Simulation summary

With r2SCAN, we obtain for Ti2MoIn (Fm-3m, cubic) a net spin moment of 0.0 μB/atom.

With PBEsol, we obtain for Cr2MoZn12 (I4/m) a net spin moment of 0.5 μB/atom.

With r2SCAN, we obtain for YMn2SiN (Cmcm, orthorhombic) a net spin moment of 0.0 μB/atom.

Calculations on NiPdCu2 (P4/mmm, tetragonal) with r2SCAN yield a net spin moment of 0.0 μB/atom.

Calculations on C12H22CoN4O6 (P-1, triclinic) with r2SCAN+rVV10 yield a net spin moment of 0.1 μB/atom.

With r2SCAN, we obtain for FeCo3Pt3 (Cm, monoclinic) a net spin moment of 1.4 μB/atom.

With r2SCAN, we obtain for Fe2Co (I4/mmm, tetragonal) a net spin moment of 2.5 μB/atom.

Calculations on Tl2Fe2O7 (Fd-3m, cubic) with r2SCAN yield a net spin moment of 0.0 μB/atom.